PET-OMAD-S (machine-learned potential) predicts that W₂Al₂S₃O₅ [P1] has a G_Hill of 67.10 GPa, a modulus of elasticity (Hill average) of 175.4 GPa, a highest zone-center phonon frequency of the computed cell of 812.4 cm-1, an enthalpy of mixing ΔH_mix from the P21/c end members WAlO₄ and WAlS₄ of 168.1 meV/atom, a Voigt-Reuss-Hill Poisson ratio ν_VRH of 0.307 and a speed of sound (longitudinal, polycrystalline) of 6.159 km s⁻¹. r2SCAN meta-GGA predicts that Y₃Ni₂Ge₇ [Cmmm] has an electric field gradient Vzz at Ni of -0.55 ×10²¹ V/m², a Ni quadrupolar asymmetry parameter ηQ of 0.14, a magnitude of e²qQ/h at the Ni site of 2.14 MHz and a highest NQR transition frequency for Ni of 1.07 MHz. MEAM (force field) gives Mn₂Fe₂Co₃ [Imm2] (remark: without LO-TO splitting) a highest optical phonon frequency at Γ of 261 cm-1. r2SCAN meta-GGA gives Sc5Ga2Sn [I4/mcm] a saturation magnetisation μ_0M_s of 0.056 T and a spin polarisation at the Fermi level of 24 %. HSE12 predicts that substitutional tungsten on the vanadium site in VRuGa [I4mm] (substituted fraction x = 1/9) has a density of states N(E) averaged over approximately EF ± 0.4 eV of 0.295 states/eV per atom. HSE06 hybrid DFT gives Pt on Si's site in amorphous La2Si2O7 (mean over sites) (remark: this method failed its lab check; a learned potential made the glass) a charge-state transition level (−2/−3) referenced to the VBM of 4.20 eV, a charge-state transition level (−2/−3) under the CBM of 1.63 eV, a charge-state transition level (−3/−4) referenced to the VBM of 3.58 eV, a charge-state transition level (−3/−4) under the CBM of 2.26 eV, a charge-state transition level (0/−2) referenced to the VBM of 2.24 eV and a charge-state transition level (0/−2) under the CBM of 3.59 eV. r2SCAN and r2SCAN+rVV10 predicts that GaPTeSe₃ [P1] has a total (electronic + ionic) dielectric constant of 10.5. r2SCAN meta-GGA gives Hf₂ZrCu₄Si₄ [Immm] a real part of the dielectric function at 633 nm of 12 and an imaginary part of the relative permittivity at 633 nm of 19. r2SCAN meta-GGA gives Co2NiRh5 [I4/mmm] a mean Bader atomic volume of cobalt of 10.2 Å3, a mean Bader atomic volume of nickel of 10.9 Å3 and a mean Bader atomic volume of rhodium of 14.4 Å3. rev-vdW-DF2 predicts that SnSiSe3 [Ibam] has a calculated bandgap energy of 0.00 eV. r2SCAN meta-GGA gives MgZrRh(100) [P4/nmm] (6.5-Å-thick slab) a mean distance to the closest neighbouring atom of 2.593 angstrom, a film thickness measured between the outermost atomic centers of 6.203 angstrom and a min. internuclear distance of 2.444 angstrom. r2SCAN meta-GGA gives SrAlON [Pca21] (at 300 K) a 50% thermal conductivity accumulation frequency at 100 nm grain size of 89 cm-1 and a 90% thermal conductivity accumulation frequency at 100 nm grain size of 478 cm-1. r2SCAN+rVV10 with HSE06 band edges gives Tl(0001)/ScCl₃(0001) (remark: this method failed a lab check: a barrier's change between two metals on one substrate) a barrier height ΦBn of 0.72 eV and a barrier height ΦBp of 4.43 eV. r2SCAN shifted to the HSE06 gap gives Li₃Sr₂TaN₄ [Pnnm] a n(0) of 2.25, a high-frequency relative permittivity of 5.05, a real part of the complex refractive index at 589 nm of 2.35, an optical birefringence (λ → ∞) of 0.063, a birefringence at 589 nm of 0.088 and a constringence of 16. HSE06 hybrid DFT predicts that Ti₄Ta₃VMn₂ [Amm2] (remark: doubtful: it relaxed to a cell whose proportions differ from the given one's by over 8%) has a volume per atom of 15.5 Å^3/atom. HSE06 hybrid DFT gives a random substitutional alloy of ScTa₀.₅Nb₀.₅O₄ [P2/c] an energy gap Eg from the VBM to the CB valley at k ≈ (0.33, 0, 0.37) of 5.44 eV, an energy gap Eg from the VBM to the CB valley at k ≈ (0.44, 0, 0.47) of 5.46 eV, an energy gap Eg from the VBM to the CB valley at k ≈ (0, 0.5, 0.33) of 5.50 eV, an energy gap Eg from the VBM to the CB valley at k ≈ (0.49, 0.5, 0.25) of 5.50 eV, an energy gap Eg from the VBM to the CB valley at k ≈ (0.07, 0, −0.35) of 5.60 eV and an energy gap Eg from the VBM to the CB valley at k ≈ (0.37, 0, 0.05) of 5.60 eV. GGA-PBEsol predicts that PtAu₃ [R-3m] has a density of states N(E) averaged over approximately EF ± 0.2 eV of 0.372 states/eV per atom and a mean Fermi velocity ⟨vF⟩ of 8.978 10⁵ m/s. r2SCAN meta-GGA predicts that Y₅InGe₂ [I4/mcm] has a mean Bader atomic volume of yttrium of 19.5 Å3, a mean Bader atomic volume of indium of 47.2 Å3 and a mean Bader atomic volume of germanium of 33.2 Å3. r2SCAN+rVV10 gives CsLi₂TlTiO₄ [P1] a formation energy of -2.27 eV per atom. r2SCAN+U+rVV10 gives HgFe₂Cl₈ [C2/m] a magnitude of the Fe spin magnetic moment with spin-orbit coupling of 3.85 μB and a magnitude of the Cl spin magnetic moment with spin-orbit coupling of 0.14 μB. r2SCAN+rVV10 gives BaGeTe₂ [C2/c] a volume per atom of 38.0 Å^3/atom. r2SCAN+rVV10 predicts that Ag(100) grown on orthorhombic CaSnO₃(010) (remark: this method failed a lab check: work of separation) has a W_sep of 1.25 J/m². r2SCAN with HSE06 band edges gives the RhSr/a-ZrO₂ interface (remark: a learned potential made the glass; doubtful) a barrier height ΦBp of 4.352 eV. r2SCAN meta-GGA gives NdAlO3 [R-3c] (at 600 K) a heat-carrier mean free path (median) of 1.6 nm, a v_median of heat-carrying phonons of 3.4 km s⁻¹ and a median τ of heat-carrying phonons of 0.48 ps.